DFT results

## antiperovskite GaCr3N
PBEsol results
minimum optical phonon frequency ω_min at the Γ point (imaginary modes negative): 101.3 cm⁻¹
αV/3 (300 K): 7.104 ppm/K
average Grüneisen parameter at room temperature: 1.714
constant-pressure heat capacity (Cp) at room temperature: 106.80 J/(mol K)
standard entropy at 298.15 K: 117.95 J/(mol K)

## Sc2O2Se (P-3m1, no. 164)
PET-OMAD-S (machine-learned potential) results
minimum optical phonon frequency ω_min at the Γ point (imaginary modes negative): 149.7 cm⁻¹
αV/3 (300 K): 9.499 ppm/K
CTE perpendicular to c at room temperature: 9.238 ppm/K
CTE ∥ c at room temperature: 10.02 ppm/K
average Grüneisen parameter at room temperature: 1.560
constant-pressure heat capacity (Cp) at room temperature: 104.75 J/(mol K)